When Sr3PtBi3 (C2/m) is calculated with r²SCAN+rVV10, the platinum 5d occupation number per atom is 9.3, the mean energy of the filled platinum 5d states measured from the Fermi level is -2.99 eV, the bismuth 6s occupation number per atom is 1.8, the mean energy of the filled bismuth 6s states measured from the Fermi level is -11.01 eV, the bismuth 6p occupation number per atom is 4.2 and the mean energy of the filled bismuth 6p states measured from the Fermi level is -2.46 eV.
When Sn2Ni3 (R-3m) is calculated with r2SCAN, the nickel 3d occupation number per atom is 8.9, the mean energy of the filled nickel 3d states measured from the Fermi level is -1.99 eV, the tin 5s occupation number per atom is 1.5, the mean energy of the filled tin 5s states measured from the Fermi level is -8.08 eV, the tin 5p occupation number per atom is 2.8 and the mean energy of the filled tin 5p states measured from the Fermi level is -3.96 eV.
When CdBi2 (I4122) is calculated with r²SCAN+rVV10, the cadmium 4d occupation number per atom is 10, the mean energy of the filled cadmium 4d states measured from the Fermi level is -8.73 eV, the bismuth 6s occupation number per atom is 1.9, the mean energy of the filled bismuth 6s states measured from the Fermi level is -10.47 eV, the bismuth 6p occupation number per atom is 3.6 and the mean energy of the filled bismuth 6p states measured from the Fermi level is -2.05 eV.
We ran r2SCAN on Mn4YLaSi4 (P4/mmm) and found that its manganese 3d occupation number per atom is 5.6, its mean energy of the filled manganese 3d states measured from the Fermi level is -3.07 eV, its silicon 3p occupation number per atom is 3.3 and its mean energy of the filled silicon 3p states measured from the Fermi level is -3.26 eV.
We ran r2SCAN on Al3Pd2FeTi3 (P-62m) and found that its aluminum 3p occupation number per atom is 2.5 and its mean energy of the filled aluminum 3p states measured from the Fermi level is -3.30 eV.
When GaCuPdSc (F-43m) is calculated with r2SCAN, the scandium 3d occupation number per atom is 1.9, the mean energy of the filled scandium 3d states measured from the Fermi level is -2.51 eV, the palladium 4d occupation number per atom is 9.3, the mean energy of the filled palladium 4d states measured from the Fermi level is -3.66 eV, the copper 3d occupation number per atom is 9.7 and the mean energy of the filled copper 3d states measured from the Fermi level is -3.34 eV.
We ran r2SCAN on HfNa2Ge2O7 (P-1) and found that its hafnium 5d occupation number per atom is 1.7, its Hf 5d-band center vs. VBM (occupied states) is -2.88 eV, its germanium 4s occupation number per atom is 0.5, its Ge 4s-band center vs. VBM (occupied states) is -6.75 eV, its germanium 4p occupation number per atom is 1.0 and its Ge 4p-band center vs. VBM (occupied states) is -3.72 eV.
When WCs2OF5 (I4mm) is calculated with r²SCAN+U, the fluorine 2p occupation number per atom is 5.6 and the F 2p-band center vs. VBM (occupied states) is -4.67 eV.
When Pd5LaP2 (Immm) is calculated with r2SCAN, the phosphorus 3p occupation number per atom is 3.6 and the mean energy of the filled phosphorus 3p states measured from the Fermi level is -4.70 eV.
We ran r²SCAN+U on MnP4O12 (P21/c) and found that its manganese 3d occupation number per atom is 4.7, its Mn 3d-band center vs. VBM (occupied states) is -4.63 eV, its phosphorus 3p occupation number per atom is 1.1, its P 3p-band center vs. VBM (occupied states) is -6.06 eV, its oxygen 2p occupation number per atom is 5.0 and its O 2p-band center vs. VBM (occupied states) is -3.27 eV.
We ran r²SCAN+rVV10 on C17H13BrN4O2S (P-1) and found that its nitrogen 2p occupation number per atom is 3.6, its N 2p-band center vs. VBM (occupied states) is -5.12 eV, its sulfur 3p occupation number per atom is 3.8, its S 3p-band center vs. VBM (occupied states) is -3.84 eV, its bromine 4p occupation number per atom is 5.0 and its Br 4p-band center vs. VBM (occupied states) is -2.69 eV.
When GaAg2TlF6 (R-3) is calculated with r2SCAN, the thallium 6s occupation number per atom is 1.9, the Tl 6s-band center vs. VBM (occupied states) is -2.19 eV, the thallium 6p occupation number per atom is 0.4, the Tl 6p-band center vs. VBM (occupied states) is -3.40 eV, the silver 4d occupation number per atom is 9.9 and the Ag 4d-band center vs. VBM (occupied states) is -0.50 eV.
When Al3MnHf3Ge2 (P-62m) is calculated with r2SCAN, the germanium 4s occupation number per atom is 1.2, the mean energy of the filled germanium 4s states measured from the Fermi level is -10.07 eV, the germanium 4p occupation number per atom is 3.1 and the mean energy of the filled germanium 4p states measured from the Fermi level is -4.11 eV.
When C18H16N2PtS2 (Cc) is calculated with r²SCAN+rVV10, the carbon 2p occupation number per atom is 2.8, the C 2p-band center vs. VBM (occupied states) is -5.35 eV, the sulfur 3p occupation number per atom is 4.3 and the S 3p-band center vs. VBM (occupied states) is -2.69 eV.
When Bi-V is calculated with r²SCAN+rVV10, the bismuth 6s occupation number per atom is 1.9, the mean energy of the filled bismuth 6s states measured from the Fermi level is -10.91 eV, the bismuth 6p occupation number per atom is 3.0 and the mean energy of the filled bismuth 6p states measured from the Fermi level is -2.78 eV.
When MnCu6La4S10 (P-1) is calculated with r2SCAN, the lanthanum 5d occupation number per atom is 1.8, the lanthanum 4f occupation number per atom is 0.2, the La 4f-band center vs. VBM (occupied states) is -1.93 eV, the copper 3d occupation number per atom is 9.7, the Cu 3d-band center vs. VBM (occupied states) is -2.04 eV and the manganese 3d occupation number per atom is 5.3.